DFT results

## AgBi₂TeO₈ (space group C2/m)
r2SCAN meta-GGA results
ε_2 at 0.5 eV excluding the intraband (Drude) term: 16
ε_2 at 0.75 eV excluding the intraband (Drude) term: 13
ε_2 at 1 eV excluding the intraband (Drude) term: 10
ε_2 at 1.25 eV excluding the intraband (Drude) term: 5.0
ε_2 at 1.5 eV excluding the intraband (Drude) term: 5.2
ε_2 at 2 eV excluding the intraband (Drude) term: 3.0

## YCu₂ (space group I4/mmm)
r2SCAN meta-GGA results
net spin moment: 0.0 Bohr magnetons per atom

## C₁₆H₂₆Cl₂N₂O₁₆ (space group P-1)
r2SCAN+rVV10 results
per-atom electron population of the occupied N(2p) states: 3.0
occupied N 2p band centre relative to the VBM: -6.93 eV
per-atom electron population of the occupied Cl(3p) states: 1.4
occupied Cl 3p band centre relative to the VBM: -8.19 eV

## Na₃AuS₂ (space group R-3c)
r2SCAN meta-GGA results
Fröhlich coupling constant α for electrons: 2.36
polaron binding energy E_pol (electron): 75 meV
Frohlich coupling strength for holes: 2.96
hole polaron binding energy: 95 meV
hole polaron effective mass: 2.6 m₀
mean polar LO phonon energy: 31 meV